DFT results

Pt5 V1 Zn3 [Imm2] by MS-B86bl (remark: doubtful: it includes the strain energy of another functional's geometry) -> mixing energy relative to VZn<sub>8</sub> and VPt<sub>8</sub> in the I4/mmm structure -231.5 meV per atom